Calculated properties

crystal & symmetry & functional & result \\
\hline
L11 PtPd & R-3m & r2SCAN+rVV10 & unit cell volume (hexagonal axes) 89.21 Å³; number of atoms in the cell 6 \\
Li2NiO3 & C2/m & r²SCAN & unit cell volume 188.9 Å³; number of atoms in the cell 24 \\
Sb4SeTe5 & Imm2 & GGA-PBEsol & unit cell volume 594.8 Å³; number of formula units Z 2 \\
YBO2Se & Cmc21 & GGA-PBE & unit cell volume 396.4 Å³; number of atoms in the cell 20; volume per atom 19.82 Å³ \\
Ra(N3)2 & C2/m & r²SCAN & unit cell volume 227.8 Å³; number of formula units Z 2 \\
Rh2Pb3 & P-3m1 & r2SCAN+rVV10 & unit cell volume (5 atoms) 108.1 Å³; volume per atom 21.62 Å³ \\
Tl2TeI6 & P4/mnc & r2SCAN+rVV10 & unit cell volume (Z = 2) 720.0 Å³ \\
WC-type VN & - & TPSS & unit cell volume (Z = 1) 17.12 Å³ \\